First-principles data

Calculations on tetragonal Ca6CuZn (I4/mmm) with r2SCAN meta-GGA yield a 11 component of the elastic stiffness tensor in Voigt notation of 39.0 GPa, a 12 component of the elastic stiffness tensor in Voigt notation of 18.4 GPa, a 13 component of the elastic stiffness tensor in Voigt notation of 15.3 GPa, a 33 component of the elastic stiffness tensor in Voigt notation of 40.6 GPa, a 44 component of the elastic stiffness tensor in Voigt notation of 14.4 GPa and a 66 component of the elastic stiffness tensor in Voigt notation of 19.2 GPa.

With r2SCAN+rVV10, we obtain for a (100)-oriented tetragonal SmSbTe surface (P4/nmm) (top layer SmSbTe, then SmSbTe) a surface relaxation Δz of the outer Sm atoms (relative to the slab center, outward positive) of -0.33 Å, a surface relaxation Δz of the outer Sb atoms (relative to the slab center, outward positive) of 0.08 Å and a surface relaxation Δz of the outer Te atoms (relative to the slab center, outward positive) of 0.22 Å.

Calculations on trigonal HfPt2S2Se4 (P3m1) (-1.6% equibiaxial strain in (0001)) with rev-vdW-DF2 yield a volume per atom of 21.5 Å³/atom.

With rSCAN, we obtain for Ru2IrNi (Pmm2) (remark: doubtful: it includes the strain energy of another functional's geometry) a formation energy of 0.06 eV atom⁻¹.

With r2SCAN meta-GGA, we obtain for tetragonal La2Ge3N4 (P-421m) a calculated density of 6.11 g/cm³ and a cohesive energy of 5.07 eV atom⁻¹.

Calculations on BaAgIn2Ge (Imm2) (on the lattice of BaMgIn2Ge) with HSE06 hybrid DFT yield a theoretical bandgap energy of 0.00 eV.

With r2SCAN+rVV10, we obtain for rhombohedral NaTlI2 (R-3m) a formation energy of -1.08 eV atom⁻¹.

Calculations on monoclinic Pb3CdSe4 (C2/m) (-0.75% equibiaxial strain in (010)) with GFN1-xTB (tight binding) yield a volume per atom of 25.4 Å³/atom.

With r2SCAN meta-GGA, we obtain for monoclinic Au6GaGe2 (C2/m) an unscreened plasma energy of the conduction electrons of 5.88 eV, a lowest unscreened intraband plasma energy over electric-field directions of 5.00 eV, an energy of the lowest-lying plasmon of 10.15 eV, a plasmonic figure of merit −ε′/ε″ at 633 nm of 1.0, an αs (opaque sample) of 25 % and a daylight transmittance of a 10 nm film of 24 %.

With r2SCAN+rVV10, we obtain for rhombohedral GeP2S6 (R3) a shear modulus of 19 GPa and an E of 47 GPa.

Calculations on orthorhombic BaEuMgAs2 (Cmc21) with r2SCAN+rVV10 yield an average Bader charge of Ba of 1.32 e, an average Bader charge of Eu of 1.28 e, an average Bader charge of Mg of 1.54 e and an average Bader charge of As of -2.07 e.

With r2SCAN meta-GGA, we obtain for monoclinic La5Nb2O12 (C2/m) an average phonon frequency of the La atoms of 139 cm^-1, an average phonon frequency of the Nb atoms of 231 cm^-1 and an average phonon frequency of the O atoms of 375 cm^-1.

With r2SCAN+rVV10, we obtain for spinel CdSc2Se4 (T = 300 K) a 100 × F_cubic/F_harmonic at classical thermal displacements of 20, a percent 4-phonon contribution to τ⁻¹ of heat-carrying phonons of 11 and a percent of lattice heat conduction due to interband phonon tunneling of 5.

With r2SCAN+rVV10, we obtain for AgCrO4 (P21/c) an energy above the convex hull of 66 meV/atom, a cohesive energy of 4.28 eV atom⁻¹ and a calculated density of 4.70 g/cm³.

With r2SCAN with HSE06 band edges, we obtain for Ca on Al's site in Ca3Al2P4 (C2/c) (in the growth that favours it most) (remark: further charges may be stable) an E_form (EF at midgap) of 1.31 eV.

With r2SCAN+U, we obtain for orthorhombic CuNiMnO4 (Imma) a Cu 3d orbital occupancy per atom of 9.2, a centroid of the occupied Cu 3d PDOS (E_VBM = 0) of -3.55 eV, a Ni 3d orbital occupancy per atom of 8.2, a centroid of the occupied Ni 3d PDOS (E_VBM = 0) of -2.70 eV, a Mn 3d orbital occupancy per atom of 4.8 and a centroid of the occupied Mn 3d PDOS (E_VBM = 0) of -4.54 eV.